Task: estimate the LDA result for Sc6RuTe2 (P-62m).
Answer: compression modulus 86 GPa

Q: What does r²SCAN give for the (010) surface of Ba8Ni6N7 (C2/c) (ending in 2 Ba over 2 N, from the bulk band edges)?
A: The surface EA is 2.4 eV.

Task: estimate the r2SCAN with HSE06 band edges result for N replacing O in Hg2(AsO4)F (C2/c) (Wyckoff position 8f (0.2, 0.34, 0.68)).
Answer: ZPL energy for hole capture by the -1 charge state 1.45 eV, reorganization energy for hole capture by the q = -1 defect 0.75 eV, ΔEb (classical, nonradiative hole capture, q = -1) 0.16 eV and PL band maximum ħω_max for radiative capture of a VBM hole in charge state -1 0.70 eV

Q: What does r²SCAN give for CaSc2Au4In (R-3m)?
A: The reflectivity for light of wavelength 450 nm is 51 %, the reflectivity for light of wavelength 550 nm is 53 %, the reflectivity for light of wavelength 633 nm is 58 % and the reflectivity for light of wavelength 650 nm is 58 %.

Q: What does r²SCAN give for Y2Ge (Imma) (remark: the magnetic order is undecided)?
A: The total magnetic moment per atom is 0.0 μ_B/atom.

Task: estimate the r2SCAN+rVV10 result for hexagonal Tm (0001)/trigonal SnS2 (0001).
Answer: minimum distance across the interface d_min 2.53 Å and interface dipole Δ -2.98 eV

Q: What does r²SCAN give for Mg7Ga2Al2 (P-1)?
A: The ρλ along the worst axis is 17.1 ×10⁻¹⁶ Ω m².

Q: What does r2SCAN+rVV10 give for Ca3BN2I3 (R32)?
A: The G-modulus is 14.4 GPa, the Young's modulus is 36.5 GPa, the Poisson's ratio is 0.27, the density ρ is 3.65 g/cm^3, the bulk modulus −V(∂P/∂V) is 25.9 GPa and the elastic anisotropy (universal index) is 0.43.

Q: What does r2SCAN+rVV10 with HSE06 band edges give for orthorhombic SrHfO3 (010)/orthorhombic SrSnO3 (010)?
A: The VBO (SrHfO3 relative to SrSnO3) is 0.0409 eV and the CBO (SrHfO3 relative to SrSnO3) is 2.21 eV.

Q: What does HSE06 give for CsCoF6 (C2/m)?
A: The maximum absolute local magnetic moment on Co (atomic-sphere integration) is 1.68 μB.

Q: What does r²SCAN give for LiAgV2O4F4 (P2/c)?
A: The stiffness coefficient c11 is 105 GPa, the stiffness coefficient c12 is 43.7 GPa, the stiffness coefficient c13 is 52.7 GPa, the stiffness coefficient c22 is 77.5 GPa, the stiffness coefficient c23 is 45.7 GPa and the stiffness coefficient c33 is 146 GPa.

Q: What does HSE06 give for Cr(BF4)2 (C2/c)?
A: The high-frequency dielectric constant ε∞ is 1.87, the refraction index is 1.37, the linear birefringence is 0.032, the reflectivity below the band gap is 0.024 and the electronic polarizability is 7.18 Å³ per formula unit.

Task: estimate the r2SCAN+rVV10 result for SiH (P-3m1).
Answer: stiffness coefficient c11 122 GPa, stiffness coefficient c12 31.7 GPa, stiffness coefficient c13 6.3 GPa, stiffness coefficient c33 12.3 GPa, stiffness coefficient c44 9.3 GPa and stiffness coefficient c14 -1.7 GPa

Task: estimate the r2SCAN+rVV10 result for R-3m GaGeTe(0001) on P43212 Cu2S(102).
Answer: work of interfacial separation 0.43 J/m2, minimum distance across the interface d_min 2.65 Å and interface dipole Δ -0.94 eV

Q: What does r2SCAN+rVV10 give for cubic LaMg (100)/cubic BaS (100) (remark: this method failed a lab check: work of separation)?
A: The work of interfacial separation is 0.73 J/m2.

Q: What does r2SCAN+rVV10 give for Tl3Re2NBr10 (I4/mmm)?
A: The mean Bader charge on thallium atoms is 0.75 e, the mean Bader charge on rhenium atoms is 1.74 e, the mean Bader charge on nitrogen atoms is -0.90 e and the mean Bader charge on bromine atoms is -0.48 e.

Task: estimate the r2SCAN+rVV10 result for CoSc6Br10 (P-1).
Answer: compression modulus 29 GPa

Task: estimate the r2SCAN+rVV10 result for a (0001)-oriented surface of BaPb2As2 (R-3m).
Answer: E_surf 0.2 J/m2

Q: What does r²SCAN give for Ni2Pd3Zn (Cmmm)?
A: The density of states at the Fermi level is 0.53 per eV per atom.

Task: estimate the HSE06 result for NbCr3C4 (Pm-3m).
Answer: compression modulus 260 GPa

Q: What does r²SCAN give for La2Ag3InGa4 (P-4m2)?
A: The number of electrons in occupied 4p states per Ga atom is 2.3 and the centroid of the occupied Ga 4p PDOS (EF = 0) is -2.55 eV.

Q: What does r²SCAN give for ScHf4TaGe4 (P4/m)?
A: The G-modulus is 89.5 GPa, the Young's modulus is 222 GPa, the Poisson's ratio is 0.24, the density ρ is 11.1 g/cm^3, the bulk modulus −V(∂P/∂V) is 142 GPa and the elastic anisotropy (universal index) is 0.19.

Q: What does r²SCAN give for RhZnSn4 (I4/mcm)?
A: The interband ε2 at 3 eV is 20 and the interband ε2 at 5 eV is 7.1.

Task: estimate the r2SCAN+rVV10 result for CsLi2YI6 (P1).
Answer: energy above the convex hull 53 meV per atom, cohesive energy 3.23 eV atom⁻¹, density ρ 3.93 g/cm^3 and SOC-corrected formation energy -1.501 eV atom⁻¹

Q: What does r²SCAN give for CaMgPdGa2 (Imm2)?
A: The lightness in the CIE L*a*b* color space is 82, the CIELAB a* is -1, the CIE 1976 b* coordinate is 4 and the metric chroma C*ab is 4.

Q: What does r²SCAN give for MgAl3SiO6(BO3) (Pnma)?
A: The highest lattice vibrational frequency is 1479 cm^-1, the frequency of the highest longitudinal optical (LO) mode at the Γ point is 1479 cm^-1, the mean phonon frequency is 542 cm^-1, the Debye temperature from the first moment of the phonon density of states is 1040 K, the maximum phonon gap is 250 cm^-1 and the E_ZPE is 100.8 meV per atom.

Q: What does r2SCAN+rVV10 give for orthorhombic HfSi2 (021)/cubic AlAs (110) (remark: this method failed a lab check: work of separation)?
A: The work of interfacial separation is 1.17 J/m2.

Q: What does GGA-PBEsol give for Sr2CdIn3 (Cm)?
A: The calculated band gap is 0.0 eV.

Task: estimate the r²SCAN result for Ti2WP2 (P4/mbm).
Answer: real relative permittivity (n² − k²) at 633 nm -6.0 and imaginary part of the dielectric function at 633 nm 20

Task: estimate the r2SCAN+SOC result for GaAl5Sb3As3 (P3m1).
Answer: E_f -0.4 eV atom⁻¹

Q: What does r²SCAN give for MgIrPdIn (F-43m)?
A: The lightness in the CIE L*a*b* color space is 80, the CIELAB a* is -1, the CIE 1976 b* coordinate is 7 and the metric chroma C*ab is 7.

Task: estimate the BEEF-vdW result for Hg7Se6Te (R3m).
Answer: cell volume per atom 33 Å^3/atom